Calculated properties

With r²SCAN+rVV10, we obtain for Po2 Tl1 [No. 139] a volume of the conventional unit cell (6 atoms) of 239.3 Å³.